Calculated properties

Calculations on the (010) surface of Cs2AgNbS4 [Fddd] (7.0 Å film) with HSE06 yield a surface energy γ of 0.16 J m-2.
With r2SCAN, we obtain for CaYPuO6 [P-31c] an E_hull of 83 meV atom⁻¹, a cohesive energy (E_coh) of 5.95 eV/atom, a crystallographic density Dx of 5.85 g/cm^3 and a heat of formation with spin-orbit effects included of -3.085 eV/atom.
With HSE06+D3(BJ), we obtain for VSe2 [P-3m1] (spins alternating (10-10) planes) a maximum spin magnetic moment on a single atom of 1.261 Bohr magnetons.
With r2SCAN+SOC, we obtain for holes in RbSbBrF3 [P-1] (remark: The holes are so heavy that they may hop rather than move in bands, which the calculation assumes) a maximum power factor per unit relaxation time (PF/τ) at 300 K of 9.8 ×10¹⁰ W/(m K² s), a maximum power factor per unit relaxation time (PF/τ) at 600 K of 10 ×10¹⁰ W/(m K² s) and a maximum power factor per unit relaxation time (PF/τ) at 900 K of 10 ×10¹⁰ W/(m K² s).
Calculations on Sc5Mg4 [P63/mcm] with r2SCAN yield an unscreened plasma energy of the conduction electrons of 2.57 eV, a minimum Drude plasma frequency over polarization directions of 2.50 eV, an energy of the lowest-lying plasmon of 11.91 eV, a LSPR quality factor −ε′/ε″ (λ = 633 nm) of 0.17, a solar-weighted absorptance of an optically thick sample of 43 % and a visible transmittance T_vis at a film thickness of 10 nm of 31 %.
With r2SCAN, we obtain for SrPdAsO6 [P312] a lightness (L*) of 48, an a* coordinate in CIELAB color space of -4, a CIELAB b* of -10 and a C* of 11.
With r2SCAN+rVV10, we obtain for La3FeBi [R3m] a mean Bader effective charge QB of La of 0.96 e, a mean Bader effective charge QB of Fe of -1.14 e and a mean Bader effective charge QB of Bi of -1.74 e.
Calculations on C4H7KO6 [Cc] with r2SCAN+rVV10 shifted to the HSE06 gap yield an optical absorption edge at 1 μm⁻¹ (direct transitions only) of 6.48 eV, a computed blueshift of the absorption onset from the bandgap of 0.13 eV, an optical absorption edge at 10 μm⁻¹ (direct transitions only) of 6.65 eV, a coefficient of direct absorption for 589 nm light of 0.00 per μm and an ideal solar cell efficiency for a 0.5 μm thick absorber with direct absorption only of 0.0 %.
Calculations on CsCuIF [P3m1] with r2SCAN+rVV10 yield an electric field gradient Vzz at F of 6.31 ×10²¹ V/m² and a F-site field-gradient asymmetry parameter of 0.00.
Calculations on iron-cobalt-tantalum-boron glass (64 at.% Fe, 18 at.% Co, 8 at.% Ta and 10 at.% B) with r2SCAN (remark: a learned potential made the glass) yield a mass density ρm of 8.86 g/cm^3.
Calculations on Ba4BiPBr2 [P2/m] with r2SCAN shifted to the HSE06 gap+SOC yield a computed blueshift of the absorption onset from the bandgap of 0.15 eV, an optical absorption edge at 10 μm⁻¹ (direct transitions only) of 2.01 eV, a coefficient of direct absorption for 589 nm light of 12 per μm and an ideal solar cell efficiency for a 0.5 μm thick absorber with direct absorption only of 27.3 %.
Calculations on C16H16CaO5S [Cmc21] with r2SCAN+rVV10 yield a stiffness coefficient c11 of 13.7 GPa, a stiffness coefficient c12 of 9.0 GPa, a stiffness coefficient c13 of 9.8 GPa, a stiffness coefficient c22 of 24.8 GPa, a stiffness coefficient c23 of 9.2 GPa and a stiffness coefficient c33 of 25.4 GPa.